r2SCAN run on PrSc(BO3)2 (R-3) finished: valence-band hole effective mass within the ab plane = 1.7 m_0, hole effective mass along the c axis = 2.5 m_0
r2SCAN run on BeS₂Zn (Cm, No. 8) finished: mh* along b = 0.29 m_0, effective hole mass along a direction tilted 24° from the normal to the a–b plane = 0.83 m_0, effective mass of holes at an angle of 2° to [10−1] = 5.0 m_0
r2SCAN+rVV10 run on CrCuSrTe₃ (P2₁/m, No. 11) finished: mh* along b = 0.20 m_0, hole eff. mass (12° from bc-plane normal) = 1.8 m_0, effective mass of holes at 12° to the c-axis = 11 m_0
r2SCAN+rVV10 run on C₁₄H₁₄Cl₂CoN₄ (P2₁, No. 4) finished: hole effective mass along the a axis = 49 m_0
r2SCAN+rVV10 run on C₁₈H₁₀BF₂N₃ (P-1, No. 2) finished: effective mass of holes at an angle of 6° to [01−1] = 1.4 m_0, effective mass of holes at 15° to the a-axis = 6.8 m_0, effective mass of holes at an angle of 19° to [1−1−1] = 28 m_0
r2SCAN+U+rVV10 run on caesium manganese bromide (R-3m, No. 166) finished: valence-band hole effective mass within the ab plane = 3.1 m_0
r2SCAN+rVV10 run on GdKTe₂ (R-3m, No. 166) finished: valence-band hole effective mass within the ab plane = 0.44 m_0, hole effective mass along the c axis = 2.4 m_0
r2SCAN+rVV10 run on C14H13BrN2OS (P-1) finished: hole effective mass mh* at 10° from the b* axis = 2.3 m_0, effective mass of holes at an angle of 9° to [101] = 4.4 m_0, effective mass of holes at an angle of 28° to [10−1] = 37 m_0
r2SCAN+rVV10 run on BaCdSe₄Si (Ama2, No. 40) finished: mh* along b = 0.44 m_0, hole effective mass along the c axis = 1.2 m_0, hole effective mass along the a axis = 2.7 m_0
r2SCAN+rVV10 run on AtBr₃Fr₄ (Cmmm, No. 65) finished: hole effective mass along the c axis = 1.4 m_0, hole effective mass along the a axis = 10 m_0
r2SCAN+U run on FeLi₃MnO₆ (C2, No. 5) finished: effective mass of holes at an angle of 4° to [10−1] = 2.7 m_0, mh* along b = 3.5 m_0, effective mass of holes at an angle of 6° to [101] = 5.1 m_0
r2SCAN run on Ba₂Cu₃O₅ (Cmmm, No. 65) finished: hole effective mass along the a axis = 0.34 m_0, mh* along b = 0.83 m_0
r2SCAN+rVV10 run on Na2Al2Sb3 (P21/c) finished: hole effective mass along the c axis = 0.88 m_0, mh* along b = 0.99 m_0, hole effective mass along the a axis = 1.9 m_0
r2SCAN run on Cr₂O₁₀Rb₂U (P-1, No. 2) finished: effective mass of holes at 17° to the c-axis = 43 m_0
r2SCAN run on KLiMgS₂ (C2/m, No. 12) finished: effective mass of holes at 18° to the a-axis = 1.9 m_0, mh* along b = 3.2 m_0, effective hole mass along a direction tilted 18° from the normal to the a–b plane = 8.6 m_0
r2SCAN+rVV10 run on C₁₃H₉N₃O₆S₂ (P-1, No. 2) finished: effective mass of holes at an angle of 5° to [1−10] = 18 m_0